Compound & Method & Result \\
\hline
film of tetragonal Nb$_{4}$O$_{5}$(201) on cubic Si(111) & r2SCAN+rVV10 & shortest distance across 1.72 Å \\
film of hexagonal Ta$_{2}$AlC(0001) on palmierite-type Sr$_{3}$V$_{2}$O$_{8}$(0001) & r2SCAN+rVV10 & shortest distance across 2.05 Å; interface dipole 4.41 eV \\
film of rhombohedral Sb(0001) on stannite-type Cu$_{2}$CdSnTe$_{4}$(101) & r2SCAN+rVV10 & shortest distance across 2.92 Å; interface dipole -0.774 eV \\
film of tetragonal Ta$_{5}$Ge$_{3}$(211) on rhombohedral Th$_{3}$N$_{4}$(0001) & r2SCAN+rVV10 & shortest distance across 1.96 Å; interface dipole 1.09 eV \\
film of TaN(10-10) [P-6m2] on t-HfO$_{2}$(001) & r2SCAN+rVV10 & shortest distance across 2.10 Å; interface dipole 0.0541 eV \\
film of orthorhombic Ba$_{2}$In$_{2}$O$_{5}$(100) on B3 AlSb(100) & r2SCAN+rVV10 & shortest distance across 1.71 Å \\
film of tetragonal Hf$_{3}$Te$_{2}$(001) on t-HfO$_{2}$(001) & r2SCAN+rVV10 & shortest distance across 3.45 Å; interface dipole -0.85 eV \\
film of cubic CuI(100) on tetragonal MgSiAs$_{2}$(001), fit 2 & r2SCAN+rVV10 & shortest distance across 2.30 Å \\
film of H-phase Ti$_{2}$AlN(0001) on orthorhombic K$_{2}$SO$_{4}$(100) & r2SCAN+rVV10 & shortest distance across 2.17 Å; interface dipole 3.64 eV \\
film of orthorhombic Ca$_{2}$Sn(001) on zinc-blende BN(100) & r2SCAN+rVV10 & shortest distance across 2.25 Å \\
P6/mmm FeSn(0001) on P63mc GaN(10-10) & r2SCAN+rVV10 & shortest distance across 2.17 Å; interface dipole 0.0642 eV \\
C2/c Cu6Sn5(110) on Fm-3m LiH(100) & r2SCAN+rVV10 & shortest distance across 1.63 Å; interface dipole 0.969 eV \\
I-42d SiO2(100) on R-3 BaSnF6(01-12) & r2SCAN+rVV10 & shortest distance across 1.60 Å \\
film of hexagonal Ta$_{2}$GaC(0001) on trigonal CaI$_{2}$(0001) & r2SCAN+rVV10 & shortest distance across 2.98 Å; interface dipole 1.49 eV \\
film of fcc Ni(110) on half-Heusler TmNiSb(110) & r2SCAN+rVV10 & shortest distance across 2.44 Å; interface dipole 0.59 eV \\
Fddd TiGe2(010) on R-3m KLaS2(0001) & r2SCAN+rVV10 & shortest distance across 3.40 Å; interface dipole 2.01 eV \\
film of cubic Cu$_{3}$NbSe$_{4}$(110) on orthorhombic PtO$_{2}$(100) & r2SCAN+rVV10 & shortest distance across 1.85 Å \\
film of CaF2-type NiSi$_{2}$(110) on TiO$_{2}$(100) [P4$_{2}$/mnm] & r2SCAN+rVV10 & shortest distance across 1.69 Å; interface dipole -0.750 eV \\
film of monoclinic CuAl(001) on tetragonal PrOI(001) & r2SCAN+rVV10 & shortest distance across 2.93 Å; interface dipole 0.76 eV \\
film of face-centered cubic Pt(110) on cubic ZnAl$_{2}$O$_{4}$(110) & r2SCAN+rVV10 & shortest distance across 2.05 Å; interface dipole -0.105 eV \\
film of C49 ZrSi$_{2}$(001) on WC-type ZrTe(10-11) & r2SCAN+rVV10 & shortest distance across 2.62 Å; contact potential 1.20 eV \\
film of face-centered cubic Au(111) on grossite CaAl$_{4}$O$_{7}$(11-1) & r2SCAN+rVV10 & shortest distance across 2.18 Å \\
film of tetragonal MoSi$_{2}$(001) on rhombohedral NaInSe$_{2}$(10-14) & r2SCAN+rVV10 & shortest distance across 2.40 Å; interface dipole 0.77 eV \\
film of hexagonal WC(10-11) on trigonal Ge$_{2}$Sb$_{2}$Te$_{5}$(0001) & r2SCAN+rVV10 & shortest distance across 2.75 Å; interface dipole 0.0133 eV \\